Computed values

K2MgS6Sn2 [C2/m], at a temperature of 600 K by r2SCAN+rVV10 => median free path (heat carriers) 9.5 nm, median speed (heat carriers) 2.7 km/s, median lifetime (heat carriers) 3.3 ps
BiCu2O2(PO4) [Pnma], at 300 K by r2SCAN => median free path (heat carriers) 11 nm, median speed (heat carriers) 2.2 km/s, median lifetime (heat carriers) 6.6 ps
Fe2La2O3S2 [I4/mmm], at a temperature of 300 K by r2SCAN => median free path (heat carriers) 7.0 nm, median speed (heat carriers) 2.7 km/s, median lifetime (heat carriers) 3.1 ps
CuMg2O8P2 [P-1], at a temperature of 600 K by r2SCAN => median free path (heat carriers) 18 nm, median speed (heat carriers) 3.3 km/s, median lifetime (heat carriers) 4.8 ps
Al5Co2 [P6_3/mmc], at a temperature of 300 K by r2SCAN => median free path (heat carriers) 30 nm, median speed (heat carriers) 4.1 km/s, median lifetime (heat carriers) 7.3 ps
Ca2CuO3 [Immm], at a temperature of 300 K by r2SCAN => median free path (heat carriers) 19 nm, median speed (heat carriers) 3.8 km/s, median lifetime (heat carriers) 4.7 ps
InMgMnO4 [P4_122], at a temperature of 300 K by r2SCAN+U => median free path (heat carriers) 100 nm, median speed (heat carriers) 3.5 km/s, median lifetime (heat carriers) 24 ps
Ag2AlGaTe4 [I-4], at a temperature of 300 K by r2SCAN+rVV10 => median free path (heat carriers) 54 nm, median speed (heat carriers) 1.6 km/s, median lifetime (heat carriers) 32 ps
BaFS [C2/m], at a temperature of 300 K by r2SCAN => median free path (heat carriers) 16 nm, median speed (heat carriers) 2.0 km/s, median lifetime (heat carriers) 7.6 ps
Bi2BrO4Pr [P4/mmm], at a temperature of 600 K by r2SCAN => median free path (heat carriers) 14 nm, median speed (heat carriers) 2.1 km/s, median lifetime (heat carriers) 6.6 ps
B2CaO8Si2 [Pnma], at a temperature of 300 K by r2SCAN => median free path (heat carriers) 37 nm, median speed (heat carriers) 4.2 km/s, median lifetime (heat carriers) 8.6 ps
Mg2ZnMnO4 [I-42m], at 300 K by r2SCAN+U => median free path (heat carriers) 86 nm, median speed (heat carriers) 3.8 km/s, median lifetime (heat carriers) 22 ps